Calculated properties

Rh2Cd5 in Pbam
functional: r2SCAN
4d-projected local density of states at the Fermi level per eV per rhodium atom: 0.61
4d-projected local density of states at the Fermi level per eV per cadmium atom: 0.007

Ca2PdAg in P4/mmm
functional: r2SCAN
3d-projected local density of states at the Fermi level per eV per calcium atom: 0.41
4d-projected local density of states at the Fermi level per eV per palladium atom: 0.070
4d-projected local density of states at the Fermi level per eV per silver atom: 0.022

La2PtSn2 in C2/m, #12
functional: r2SCAN
5d-projected local density of states at the Fermi level per eV per lanthanum atom: 0.97
4f-projected local density of states at the Fermi level per eV per lanthanum atom: 0.087
5d-projected local density of states at the Fermi level per eV per platinum atom: 0.20
5s-projected local density of states at the Fermi level per eV per tin atom: 0.025
5p-projected local density of states at the Fermi level per eV per tin atom: 0.29

TbNb6Sn6 in P6/mmm, #191
functional: r2SCAN
5d-projected local density of states at the Fermi level per eV per terbium atom: 0.11
4d-projected local density of states at the Fermi level per eV per niobium atom: 0.27
5s-projected local density of states at the Fermi level per eV per tin atom: 0.009
5p-projected local density of states at the Fermi level per eV per tin atom: 0.063

TiFePdGa in F-43m, #216
functional: r2SCAN
3d-projected local density of states at the Fermi level per eV per titanium atom: 0.61
3d-projected local density of states at the Fermi level per eV per iron atom: 0.54
4d-projected local density of states at the Fermi level per eV per palladium atom: 0.20
4s-projected local density of states at the Fermi level per eV per gallium atom: 0.019
4p-projected local density of states at the Fermi level per eV per gallium atom: 0.19

Pd4PtCu3 in Pmma, #51
functional: r2SCAN
4d-projected local density of states at the Fermi level per eV per palladium atom: 0.80
5d-projected local density of states at the Fermi level per eV per platinum atom: 1.07
3d-projected local density of states at the Fermi level per eV per copper atom: 0.18

PtTi2Te6 in P-31m, #162
functional: r²SCAN+rVV10
5d-projected local density of states at the Fermi level per eV per platinum atom: 0.26
3d-projected local density of states at the Fermi level per eV per titanium atom: 1.25
5s-projected local density of states at the Fermi level per eV per tellurium atom: 0.008
5p-projected local density of states at the Fermi level per eV per tellurium atom: 0.13

ZrNb2Al4 in I4/mmm, #139
functional: r2SCAN
4d-projected local density of states at the Fermi level per eV per zirconium atom: 0.45
4d-projected local density of states at the Fermi level per eV per niobium atom: 0.32
3p-projected local density of states at the Fermi level per eV per aluminum atom: 0.054

ZrNi12In3 in P4/mmm, #123
functional: r2SCAN
4d-projected local density of states at the Fermi level per eV per zirconium atom: 0.19
3d-projected local density of states at the Fermi level per eV per nickel atom: 0.81
5s-projected local density of states at the Fermi level per eV per indium atom: 0.077
5p-projected local density of states at the Fermi level per eV per indium atom: 0.13

Yb3Ag2Al7 in R-3m, #166
functional: r2SCAN
5d-projected local density of states at the Fermi level per eV per ytterbium atom: 0.56
4f-projected local density of states at the Fermi level per eV per ytterbium atom: 1.09
4d-projected local density of states at the Fermi level per eV per silver atom: 0.045
3p-projected local density of states at the Fermi level per eV per aluminum atom: 0.28

V6FeCo in P4/mmm, #123
functional: r2SCAN
3d-projected local density of states at the Fermi level per eV per vanadium atom: 0.50
3d-projected local density of states at the Fermi level per eV per iron atom: 0.35
3d-projected local density of states at the Fermi level per eV per cobalt atom: 0.31

ZrCoAl in Pnma, #62
functional: r2SCAN
4d-projected local density of states at the Fermi level per eV per zirconium atom: 0.75
3d-projected local density of states at the Fermi level per eV per cobalt atom: 0.65
3p-projected local density of states at the Fermi level per eV per aluminum atom: 0.35

Ca2Rh3ZnGe4 in P-4m2, #115
functional: r2SCAN
3d-projected local density of states at the Fermi level per eV per calcium atom: 0.44
4d-projected local density of states at the Fermi level per eV per rhodium atom: 0.70
3d-projected local density of states at the Fermi level per eV per zinc atom: 0.020
4s-projected local density of states at the Fermi level per eV per germanium atom: 0.049
4p-projected local density of states at the Fermi level per eV per germanium atom: 0.51

AgAuP4 in Cmmm, #65
functional: r2SCAN
4d-projected local density of states at the Fermi level per eV per silver atom: 0.083
5d-projected local density of states at the Fermi level per eV per gold atom: 0.077
3p-projected local density of states at the Fermi level per eV per phosphorus atom: 0.23

V5Ru4Rh in P4/mmm
functional: r2SCAN
3d-projected local density of states at the Fermi level per eV per vanadium atom: 1.26
4d-projected local density of states at the Fermi level per eV per ruthenium atom: 0.60
4d-projected local density of states at the Fermi level per eV per rhodium atom: 0.50

Ti2TaNi9 in P4/mmm, #123
functional: r2SCAN
3d-projected local density of states at the Fermi level per eV per titanium atom: 1.30
5d-projected local density of states at the Fermi level per eV per tantalum atom: 1.84
3d-projected local density of states at the Fermi level per eV per nickel atom: 0.42

Ca3Cu2Ge3 in Cmcm, #63
functional: r2SCAN
3d-projected local density of states at the Fermi level per eV per calcium atom: 0.27
3d-projected local density of states at the Fermi level per eV per copper atom: 0.14
4s-projected local density of states at the Fermi level per eV per germanium atom: 0.018
4p-projected local density of states at the Fermi level per eV per germanium atom: 0.53

ScTiNiCu in F-43m, #216
functional: r2SCAN
3d-projected local density of states at the Fermi level per eV per scandium atom: 0.61
3d-projected local density of states at the Fermi level per eV per titanium atom: 1.76
3d-projected local density of states at the Fermi level per eV per nickel atom: 0.49
3d-projected local density of states at the Fermi level per eV per copper atom: 0.14

YRh2Al3 in P6/mmm, #191
functional: r2SCAN
4d-projected local density of states at the Fermi level per eV per yttrium atom: 0.88
4d-projected local density of states at the Fermi level per eV per rhodium atom: 0.42
3p-projected local density of states at the Fermi level per eV per aluminum atom: 0.46

Zr2CuGa2 in P4/mbm, #127
functional: r2SCAN
4d-projected local density of states at the Fermi level per eV per zirconium atom: 0.63
3d-projected local density of states at the Fermi level per eV per copper atom: 0.13
4s-projected local density of states at the Fermi level per eV per gallium atom: 0.022
4p-projected local density of states at the Fermi level per eV per gallium atom: 0.21

Y11Ir4In9 in Cmmm
functional: r2SCAN
4d-projected local density of states at the Fermi level per eV per yttrium atom: 0.61
5d-projected local density of states at the Fermi level per eV per iridium atom: 0.35
5s-projected local density of states at the Fermi level per eV per indium atom: 0.026
5p-projected local density of states at the Fermi level per eV per indium atom: 0.33

Ca3Au in Pnma, #62
functional: r2SCAN
3d-projected local density of states at the Fermi level per eV per calcium atom: 0.65
5d-projected local density of states at the Fermi level per eV per gold atom: 0.037

Ba2SnSbO6 in Fm-3m
functional: r2SCAN
5d-projected local density of states at the Fermi level per eV per barium atom: 0.003
5s-projected local density of states at the Fermi level per eV per tin atom: 0.091
5p-projected local density of states at the Fermi level per eV per tin atom: 0.063
5s-projected local density of states at the Fermi level per eV per antimony atom: 0.24
5p-projected local density of states at the Fermi level per eV per antimony atom: 0.021
2p-projected local density of states at the Fermi level per eV per oxygen atom: 0.050

Ce2NpN4 in Pbam, #55
functional: r2SCAN
5d-projected local density of states at the Fermi level per eV per cerium atom: 0.084
4f-projected local density of states at the Fermi level per eV per cerium atom: 1.38
6d-projected local density of states at the Fermi level per eV per neptunium atom: 0.026
5f-projected local density of states at the Fermi level per eV per neptunium atom: 0.27
2p-projected local density of states at the Fermi level per eV per nitrogen atom: 0.014